1. Cd4S2Te3Zn (space group Cm): PET-OMat-S (machine-learned potential) cell volume 614.4 Å³, number of formula units Z 2
2. intermetallic YGa2 (space group P6/mmm): vdW-DF2 volume of the unit cell 68.19 Å³, number of formula units Z 1
3. CaCdClP (space group Pmm2): DFT (PBE) volume of the unit cell 97.28 Å³, number of formula units Z 1
4. Ni4BiSn2Sb (nickel bismuth tin antimonide) (space group I4/mmm): SOGGA11 volume of the conventional unit cell 311.2 Å³, number of atoms in the cell 16